First-principles data

DFT-r2SCAN run on ThCoNi4 (Cmmm) finished: total magnetization per formula unit = 2.51 μB
HSEsol run on Sr7Ga16PoTe16Se16 (P2) finished: total magnetization per formula unit = 0.00 μB
DFT-PBE run on BaCo2Al9 (P6/mmm) finished: total magnetization per formula unit = 0.00 μB
DFT (LDA) run on Co2GaSn (P4/mmm) (remark: another spin order may be lower) finished: total magnetization per formula unit = 1.44 μB
DFT-r2SCAN run on K2NiF4-type Sr2RuO4 (remark: the magnetic order is undecided) finished: total magnetization per formula unit = 2.00 μB
r2SCAN+rVV10 run on CaMnF6 (C2/m) (remark: other calculations of this phase find no net moment) finished: total magnetization per formula unit = 3.00 μB
r2SCAN+U run on Ba2CoSbO6 (I4/mmm) finished: total magnetization per formula unit = 0.00 μB
r2SCAN+rVV10 run on GaAlSi2As2 (Pmn21) finished: total magnetization per formula unit = 0.00 μB
DFT-r2SCAN run on NaCa3Nb4O12 (Pm) finished: total magnetization per formula unit = 0.00 μB
DFT-r2SCAN run on Li5YO4 (Pmmn) finished: total magnetization per formula unit = 0.00 μB
DFT-r2SCAN run on SmGeSb (Cmcm) (remark: 4f moments left out) finished: total magnetization per formula unit = 0.00 μB
B3LYP run on LaCoGe3 (I4mm) finished: total magnetization per formula unit = 0.00 μB
r2SCAN+U run on FeCl2F (C2/c) finished: total magnetization per formula unit = 0.00 μB
PBE+U run on SrGdBi3 (Pnna) finished: total magnetization per formula unit = 0.00 μB
DFT-r2SCAN run on Ta4Fe5Ge (P4/mmm) (remark: another spin order may be lower) finished: total magnetization per formula unit = 6.81 μB
DFT-HSE06 run on SrCa(SO4)2 (Pmmn) finished: total magnetization per formula unit = 0.00 μB
DFT-HSE06 run on RbCu10MnSb4S12Cl (Fmm2) finished: total magnetization per formula unit = 5.00 μB
DFT-r2SCAN run on Sr2NiGaF9 (P21) (remark: another spin order may be lower) finished: total magnetization per formula unit = 2.00 μB
DFT-r2SCAN run on TcCu49Ge6 (Pm) finished: total magnetization per formula unit = 0.00 μB
DFT-HSE06 run on CdBe3Se4 (I-42m) finished: total magnetization per formula unit = 0.00 μB
DFT-r2SCAN run on UFe4Al8 (I4/mmm) finished: total magnetization per formula unit = 2.1 μB
optB86b-vdW run on BaCO3 (R3m) finished: total magnetization per formula unit = 0.00 μB
DFT-PBE run on Mn2Ni4InSb (R-3m) (remark: another spin order may be lower) finished: total magnetization per formula unit = 8.31 μB
DFT-r2SCAN run on SmCr2Si2 (P4/nmm) (remark: 4f moments left out) finished: total magnetization per formula unit = 0.00 μB